First-principles data

We ran r2SCAN on BaCe2NpN5 (space group No. 71) and found that its occupation n_6d per Np atom is 1.8, its VBM-referenced center of mass of the occupied Np 6d partial DOS is -3.95 eV, its occupation n_5f per Np atom is 3.8, its VBM-referenced center of mass of the occupied Np 5f partial DOS is -2.16 eV, its occupation n_2p per N atom is 3.8 and its VBM-referenced center of mass of the occupied N 2p partial DOS is -2.86 eV.
When MnAu14Ge (space group No. 38) is calculated with r2SCAN, the ΔEf is -0.01 eV/atom.
We ran r²SCAN+rVV10 on C6H14F2MoN2O4 (space group No. 15) and found that its energy above the ground-state hull is 162 meV/atom, its cohesive energy Ec is 4.42 eV/atom and its mass density is 1.97 g/cc.
When Rb-struvite (RbMgPO4·6H2O) is calculated with r²SCAN+rVV10, the hydrostatic pressure coefficient of the energy gap is 150 meV/GPa, the calculated volume deformation potential of the band gap aV is -6.69 eV, the calculated derivative of the smallest direct gap with respect to ln V is -7.58 eV and the bulk modulus (K) is 44.7 GPa.
When Bi4As2Te3 (space group No. 164) is calculated with r²SCAN+D3(BJ), the effective mass of electrons is 0.10 mₑ.
In the lab, CdAs2 (I4122) shows a band gap of 1.0 eV (298 K). When cadmium diarsenide (space group No. 98) is calculated with an optimally tuned hybrid with spin-orbit coupling, the calculated energy band gap is 0.90 eV.
We ran r²SCAN+rVV10 on BiAl2Te4 (space group No. 126) and found that its % change in a per 1% change in cell volume is 0.41 and its % change in c per 1% change in cell volume is 0.18.
We ran r2SCAN on Ni2Cu3Au2 (space group No. 12) and found that its Ni–Ni nearest-neighbor distance is 2.54 angstrom, its shortest Cu–Au distance is 2.60 angstrom and its Cu–Cu nearest-neighbor distance is 2.60 angstrom.
When CsCaCO3F (space group No. 187) is calculated with r2SCAN, the ε(0) is 8.8.
When NaBiSe2 (space group No. 166) is calculated with r2SCAN, the ΔEf is -0.85 eV/atom.
When RbPaCl6 (space group No. 166) is calculated with r²SCAN+rVV10, the energy above the ground-state hull is 14 meV/atom, the cohesive energy Ec is 4.21 eV/atom, the mass density is 3.54 g/cc and the heat of formation with spin-orbit effects included is -2.280 eV/atom.
We ran r2SCAN on SrPd4In2Al (space group No. 166) (remark: metallic, and in good metals electrons carry most of the heat) and found that its bulk-to-shear modulus ratio is 2.72, its longitudinal sound velocity vL is 3.77 km/s, its transverse speed of sound is 1.87 km/s, its Debye-averaged speed of sound is 2.10 km/s, its Debye temperature TD is 231 K and its minimum lattice contribution to the thermal conductivity is 0.57 W/m-K.
We ran r²SCAN+U on Li4Ni5O10 (space group No. 2) and found that its conduction-band density-of-states effective mass is 4.9 mₑ, its 300 K effective density of conduction-band states NC is 2.7e+20 cm^-3, its spacing of the two lowest conduction bands in the spin channel of the CBM is 0.06 eV, its hole eff. mass is 7.8 mₑ, its mdh* is 6.8 mₑ and its effective DOS Nv (T = 300 K) is 4.5e+20 cm^-3.
We ran r2SCAN on SrTh(PO4)2 (space group No. 5) and found that its effective mass of electrons is 17.00 mₑ.
We ran r2SCAN on FrNaH2 (space group No. 129) and found that its effective mass of electrons is 0.45 mₑ.
When AlB2-type niobium diboride (space group No. 191) ((10-10) biaxial strain, ε∥ = +1.6%, ε⊥ = 0) is calculated with r2SCAN (remark: without LO-TO splitting), the highest phonon wavenumber at q = 0 (without LO–TO splitting) is 784 1/cm.